Calculated properties

Ag2Cr2SnS6 (#12); r2SCAN; convex hull distance ΔE_hull: 41 meV/atom; cohesive energy of the solid: 3.72 eV per atom; density ρ: 4.26 g/cm3; formation energy E_f calculated with spin–orbit coupling (SOC): -0.654 eV per atom